Bi3SbSeTe5 (space group P1), Ge on the Sb site (Ge_Sb), 1 out of 4 / r²SCAN+rVV10 / substitution energy 0.54 eV
SiGeO4 (space group I41md) / GGA-PBE (remark: doubtful: it includes the strain energy of another functional's geometry) / enthalpy of formation -2.06 eV per atom
ZrSnSe4 (space group P2/m) / PBE+D3(BJ) / enthalpy of formation -0.80 eV per atom
KBiTi2O6 (space group P4mm) / GGA-PBEsol / mean atomic volume 12.4 Å³/atom
CsRbH2 (space group P4/mmm) / DFT-LDA / hole effective mass mh* harmonically averaged over directions 0.553 m_0 / GH 8.74 GPa / VRH-averaged elastic modulus E 21.49 GPa / ω_max(Γ) of the simulation cell 613.3 cm-1 / E_mix (ref. CsH and RbH, both Fm-3m) 13.72 meV atom⁻¹ / Poisson's ratio from the Hill-averaged bulk and shear moduli 0.230
GaAs with 30% GaP, doped with 10^16.87 cm⁻³ Be, grown at 720 °C with anion share 0.4 / r²SCAN (remark: an upper limit) / decimal logarithm of the compensation charge density in cm⁻³ 12
Ti2Nb3Pt3B (space group P6_3/mcm) / r²SCAN / ρ_calc 11.66 g/cm3 / energy above the lowest-energy combination of other phases 58 meV atom⁻¹ / cohesive energy 6.52 eV per atom / DOS at EF 0.93 per eV per atom
RbAgPa2Se6 (space group P-31m) / r²SCAN+rVV10 / ρ_calc 5.55 g/cm3 / energy above the lowest-energy combination of other phases 24 meV atom⁻¹ / cohesive energy 4.71 eV per atom
AcHfF7 (space group P2_1/m) / r²SCAN / ρ_calc 7.25 g/cm3 / energy above the lowest-energy combination of other phases -6 meV atom⁻¹ / cohesive energy 6.09 eV per atom
Sc4SnN3 (space group P3m1) / phonons alone in PBEsol, at 300 K / 300 K mean free path of conduction electrons 16.5 nm
CsNaSiF6 (space group F-43m) / r²SCAN+rVV10 / enthalpy of formation -3.35 eV per atom
Rh2VSb (space group I4/mmm) / r²SCAN / ρ_calc 10.33 g/cm3 / energy above the lowest-energy combination of other phases 3 meV atom⁻¹ / cohesive energy 5.00 eV per atom / DOS at EF 0.14 per eV per atom
NbMoO2F4 (space group I4/m) / r²SCAN+U / ρ_calc 3.92 g/cm3 / energy above the lowest-energy combination of other phases 108 meV atom⁻¹
shandite-type Pd3Pb2S2 / r²SCAN / ρ_calc 9.09 g/cm3 / energy above the lowest-energy combination of other phases 9 meV atom⁻¹ / cohesive energy 3.89 eV per atom / DOS at EF 0.26 per eV per atom; vs lab value: Pd3Pb2S2 (laflammeite, monoclinic): density = 9.41 g/cm³ (natural mineral, calculated from X-ray cell)
NaCaCu2N2 (space group P-4m2) / r²SCAN / ρ_calc 4.06 g/cm3 / cohesive energy 3.69 eV per atom / DOS at EF 0.283 per eV per atom
NbP (space group Cmcm) / RPBE / enthalpy of formation -0.73 eV per atom